| Compound | Symmetry | Case | Theory | Sommerfeld constant [mJ/(mol K²)] |
|---|---|---|---|---|
| AuCd-type PtNb | - | - | PBEsol+DMFT | 4.256 |
| Cr2ZnGa | I4/mmm | - | PBEsol+DMFT | 7.972 |
| AgNi4Se8 | F-43m | +1.6% uniaxial strain along [111] | PBEsol+DMFT | 24.73 |
| CuTi6TeSe | P-6 | - | PBEsol+DMFT | 15.498 |
| MoVSnS6 | P3m1 | at 4 GPa | PBEsol+DMFT | 22.725 |
| PdLaSi | I41md | +0.75% uniaxial strain along [110] | PBEsol+DMFT | 4.110 |
| AlRhCo2 | P4/mmm | - | PBEsol+DMFT | 37.632 |
| CrZrSi4C6 | Pmm2 | -3% uniaxial strain along [001] | PBEsol+DMFT | 14.39 |